formula  space group  theory  unit cell volume [Å³]  number of formula units Z
SrCaSc$_{2}$P$_{2}$O$_{2}$  Pm, No. 6  DFT-PBEsol  176.6  1